DFT results

Li3SrOsN3 in R-3 by r2SCAN meta-GGA → NN Os–N separation 1.90 Å, NN Li–N separation 1.99 Å, NN Sr–N separation 2.68 Å
CeBeSc2N4 in Cmcm by r2SCAN meta-GGA → NN Be–N separation 1.68 Å, NN Sc–N separation 2.16 Å, NN Ce–N separation 2.42 Å
Fe5Co2 in I4/mmm by r2SCAN meta-GGA → NN Fe–Co separation 2.45 Å, shortest Fe–Fe bond length 2.46 Å
Sr2Pb2ErCu3O8 in P4/mmm by r2SCAN+U → NN Cu–O separation 1.86 Å, NN Pb–O separation 2.15 Å, NN Er–O separation 2.37 Å, NN Sr–O separation 2.58 Å
Ca3LaSn12 in P4/mmm by r2SCAN meta-GGA → NN Ca–Sn separation 3.32 Å, shortest Sn–Sn bond length 3.34 Å, NN La–Sn separation 3.37 Å
MgGeTe2 in R-3m by r2SCAN+rVV10 → NN Mg–Te separation 2.97 Å, NN Ge–Te separation 2.99 Å
ErAl in Pbcm by r2SCAN meta-GGA → shortest Al–Al bond length 2.71 Å, NN Er–Al separation 3.02 Å
La2HfN2Se2 in I4/mmm by r2SCAN meta-GGA → NN Hf–N separation 2.14 Å, NN Hf–Se separation 2.73 Å, NN La–N separation 2.76 Å